Computed values

According to r²SCAN, BaIn4Ga3 in P4/mmm has a resistivity times mean free path along worst axis of 48.1 ×10⁻¹⁶ Ω m².
At the r²SCAN level, Hf4CuIn in P4/mmm shows a resistivity times mean free path along worst axis of 28.4 ×10⁻¹⁶ Ω m².
At the r²SCAN level, LaRhGe2 in Cmcm shows a resistivity times mean free path along worst axis of 45.5 ×10⁻¹⁶ Ω m².
According to r²SCAN, Li2Rh3B2 in Pbam has a resistivity times mean free path along worst axis of 27.7 ×10⁻¹⁶ Ω m².
According to r²SCAN, HfRh4Zn2Ga in P4/mmm has a resistivity times mean free path along worst axis of 24.3 ×10⁻¹⁶ Ω m².
At the r²SCAN level, AgBiZnO4 in Imma shows a resistivity times mean free path along worst axis of 489 ×10⁻¹⁶ Ω m².
According to r²SCAN, Zr4AuC2S in P-6m2 has a resistivity times mean free path along worst axis of 35.2 ×10⁻¹⁶ Ω m² and a spin polarisation of current of 3 %.
According to r²SCAN, AgInSn in P1 has a resistivity times mean free path along worst axis of 20.3 ×10⁻¹⁶ Ω m².
According to r²SCAN, Ba2LaMg9 in R-3m has a resistivity times mean free path along worst axis of 22.5 ×10⁻¹⁶ Ω m².
According to r²SCAN, Mn4CoGaN2 in P-6m2 has a resistivity times mean free path along worst axis of 41.0 ×10⁻¹⁶ Ω m².
According to r²SCAN, Ba2ErCu3O7 in Pmmm has a resistivity times mean free path along worst axis of 316 ×10⁻¹⁶ Ω m².
According to r²SCAN, Ca3Al2Ge4 in C2/m has a resistivity times mean free path along worst axis of 45.2 ×10⁻¹⁶ Ω m².